r2SCAN+rVV10 predicts that amorphous 64SnO2–25ZnO–11GeO2 (mol%) (remark: a learned potential made the glass) has a constant-volume specific heat (harmonic approximation, 500 K) of 0.477 J/g·K and a constant-volume specific heat (harmonic approximation, 600 K) of 0.493 J/g·K.
r2SCAN+rVV10 predicts that amorphous 75SiO2–25La2O3 (mol%) (remark: a learned potential made the glass) has a constant-volume specific heat (harmonic approximation, 100 K) of 0.203 J/g·K, a constant-volume specific heat (harmonic approximation, 150 K) of 0.294 J/g·K, a constant-volume specific heat (harmonic approximation, 200 K) of 0.365 J/g·K, a constant-volume specific heat (harmonic approximation, 250 K) of 0.422 J/g·K, a constant-volume specific heat (harmonic approximation, 300 K) of 0.468 J/g·K and a constant-volume specific heat (harmonic approximation, 400 K) of 0.534 J/g·K.